Calculated properties

ZrMn2Si2 (space group I4/mmm, no. 139) by DFT (r2SCAN) → modulus of rigidity (G) 94.1 GPa, modulus of elasticity 235 GPa, Poisson ratio (ν) 0.25, density ρ 5.90 g/cm³, B 156 GPa, A^U 0.78
HZO (space group Pc, no. 7), Ti_{Hf}-Ga_{Hf} associate, ordered alloy by DFT (r2SCAN) (remark: the host may rearrange around Ga_Hf–Ti_Hf(+1); the host may rearrange around Ga_Hf–Ti_Hf(+2)) → (2+/+) double donor level above the valence band -0.25 eV
La8IrRuZn6 (space group Cmmm, no. 65) by PET-OMat-S (machine-learned potential) → volume per atom 26 Å3/atom
ditellurium pentoxide (space group P21, no. 4), neutral V_{O} defect, 2a site (0.33, 0.21, 0.22), O-rich conditions by DFT (r2SCAN) → energy of formation with atoms fixed at their unrelaxed positions 2.20 eV, change in net magnetisation 0.0 μ_B
BaCuSi2 (space group Pmmn) by DFT (r2SCAN) → Ba 5d contribution to N(EF) in states per eV per Ba atom 0.46, Cu 3d contribution to N(EF) in states per eV per Cu atom 0.075, Si 3p contribution to N(EF) in states per eV per Si atom 0.24
Sn-ended titanium tin carbide (0001)/silver (001) interface by r²SCAN+rVV10 → separation work 1.98 J/m2, work of adhesion (lesser of the work of separation and twice the metal surface energy) 1.98 J/m2, contact angle 58 deg, interlayer distance at the interface 2.42 Å
orthorhombic zinc germanium nitride by r²SCAN+D3(BJ) → ⟨ε∞⟩ 5.516, directionally averaged long-wavelength refractive index 2.349; vs observed: ZnGeN2 (Pna21): refractive index = 2.34 (film, at 632.8 nm, in the basal plane, TM guided mode, assumed to be n_y)
indium nitride (10-10) [P63mc] deposited on titanium dioxide (112) [I41/amd] by r²SCAN+rVV10 with HSE06 band edges → valence band lineup (InN measured from TiO2) 2.12 eV, conduction band lineup (InN measured from TiO2) -0.79 eV
Li3CrF6 (space group P21/c, no. 14) by r²SCAN+U → volume per atom 9 Å3/atom
CdMgPt2Al (space group I-4m2, no. 119) by hybrid DFT (HSE06) (remark: without LO-TO splitting) → highest phonon wavenumber at q = 0 (without LO–TO splitting) 394 1/cm
aluminum nitride (10-10) [P63mc] on a CaZn2P2 (10-11) [P-3m1] substrate by r²SCAN+rVV10 → ideal work of separation (W_sep) 1.17 J/m2, smallest cross-interface atomic separation 1.99 Å, interface dipole 0.32 eV
ScZr5Ga3 (space group P63/mcm, no. 193) by DFT (r2SCAN) → average QTAIM atomic volume of Sc 13.5 Å³, average QTAIM atomic volume of Zr 18.2 Å³, average QTAIM atomic volume of Ga 25.1 Å³
alpha-SrGe(PO4)2, p-type conduction by HSE06+SOC → S (300 K, doping 1e+18 cm⁻³) 620 μV/K, S (300 K, doping 1e+19 cm⁻³) 422 μV/K, S (300 K, doping 1e+20 cm⁻³) 232 μV/K, S (300 K, doping 1e+21 cm⁻³) 96 μV/K
La2Sc4Ge3O2 (space group I4/mmm, no. 139) by DFT (r2SCAN) → average QTAIM atomic volume of La 25.2 Å³, average QTAIM atomic volume of Sc 11.1 Å³, average QTAIM atomic volume of Ge 33.3 Å³, average QTAIM atomic volume of O 13.6 Å³
Ba3AlSb3 (space group Cmce, no. 64) by r²SCAN+rVV10 → formation energy from the elements -1.1 eV per atom
SrIr2Sn2 (space group I4/mmm, no. 139) by DFT (r2SCAN) → volume per atom 23 Å3/atom
K2SnO3 (space group Pnma), at 300 K by DFT (r2SCAN) → lattice thermal conductivity κL in the a direction 2.3 W/(m K), b-axis lattice thermal conductivity 1.1 W/(m K), lattice thermal conductivity κl in the c direction 0.94 W/(m K)
Ca4(CN2)N2 (space group Pnma, no. 62) by r²SCAN+SOC → valence-band spin splitting 0.00 meV, spin-splitting coefficient αVB 0.00 eV Å, conduction-electron spin splitting 0.00 meV, k-linear conduction-band spin-splitting coefficient 0.00 eV Å
cubic Y2O3 (space group Ia-3), Ca on Y's site next to a vacancy of Y by DFT (r2SCAN) (remark: Ca_Y–v_Y(-4) may not be converged) → binding energy Eb for Ca_{Y}⁻ + V_{Y}³⁻ → (Ca_{Y}–V_{Y})⁴⁻ (isolated defects minus complex) -0.93 eV
CuFeCr4Se4S4 (space group F-43m, no. 216) by DFT (r2SCAN) → density of states effective mass for electrons 4.2 m_0, Nc at 300 K 2.2e+20 cm⁻³, ΔE to next CB (same spin) 0.00 eV, energy separation to the opposite-spin conduction band minimum 0.62 eV, effective mass (holes) 0.59 m_0, mh* (DOS) 0.90 m_0
Y2AgAu3Ga4 (space group P-4m2, no. 115) by DFT (r2SCAN) → C11 142 GPa, C12 76.9 GPa, C13 98.1 GPa, C33 144 GPa, C44 36.7 GPa, C66 30.7 GPa
Mn2Ga2Ge (space group C2/m) by DFT (r2SCAN) → C44 48.8 GPa, C55 33.5 GPa, C66 49.6 GPa, C15 10.4 GPa, C25 -13.1 GPa, C35 0.6 GPa
Ca2MgAl3 (space group R-3m, no. 166) by DFT (r2SCAN) → unsigned quadrupole coupling constant (QCC) of Mg 0.878 MHz, highest-frequency Mg NQR line 0.263 MHz, Vzz(Al) 1.02 ×10²¹ V/m², EFG asymmetry (Al) 0.62, unsigned quadrupole coupling constant (QCC) of Al 3.60 MHz, highest-frequency Al NQR line 1.01 MHz
TiW4CN4 (space group Amm2), neutral C vacancy, 50-atom cell, from the pure elements by DFT (r2SCAN) → energy of formation 2.6 eV